At the r2SCAN level, Mg$_{2}$RaSb$_{2}$ [P-3m1] shows a cell volume of 169.4 Å³ and a number of atoms in the cell of 5. According to MACE-MPA-0+D3(BJ) (machine-learned potential), GaO$_{3}$Y [R-3c] has a cell volume (hexagonal axes, Z = 6) of 334.7 Å³. According to r2SCAN, Tl2ZnB2O5 [C2] has a cell volume (Z = 2) of 325.2 Å³. According to SCAN, SnGeSe2 [P4/mmm] has a cell volume of 98.53 Å³, a number of formula units Z of 1 and a volume per atom of 24.63 Å³. At the r2SCAN level, HfIrRuZr [F-43m] shows a cell volume (16 atoms) of 278.2 Å³. At the r2SCAN level, half-Heusler titanium nickel tin shows a cell volume (Z = 4) of 205.9 Å³ and a volume per atom of 17.16 Å³. According to r2SCAN, NaNiPS$_{4}$ [I4/mcm] has a cell volume of 634.2 Å³, a number of formula units Z of 4 and a volume per atom of 22.65 Å³. At the SevenNet-0+D3(BJ) (machine-learned potential) level, GaInN$_{2}$ [P3m1] shows a cell volume (4 atoms) of 54.33 Å³. According to r2SCAN, C$_{2}$Cs$_{2}$Pd [P-3m1] has a cell volume (5 atoms) of 147.4 Å³. According to PBE, palladium metaarsenate (PdAs$_{2}$O$_{6}$) [P-31m] has a cell volume (Z = 1) of 98.84 Å³ and a volume per atom of 10.98 Å³. According to PET-OMat-S (machine-learned potential), CaLuB6C6 [R3m] (remark: doubtful: it relaxed to a cell whose proportions differ from the given one's by over 8%) has a cell volume (hexagonal axes) of 415.5 Å³ and a number of formula units Z of 3. According to r²SCAN+rVV10, IrMo$_{3}$Te$_{5}$ [P-1] has a cell volume of 1483 Å³ and a number of atoms in the cell of 54. At the r2SCAN level, Hf4C3N [Pm-3m] shows a cell volume (Z = 1) of 98.00 Å³ and a volume per atom of 12.25 Å³. According to r2SCAN, Be$_{5}$Se$_{2}$Te$_{3}$ [I-4m2] has a cell volume (20 atoms) of 407.6 Å³. At the r2SCAN level, Ni2GaAlSi [P3m1] shows a cell volume (5 atoms) of 64.65 Å³ and a volume per atom of 12.93 Å³. According to r²SCAN+rVV10, Br$_{6}$Cl$_{3}$CsPd$_{2}$ [P-6m2] has a cell volume (Z = 1) of 434.6 Å³.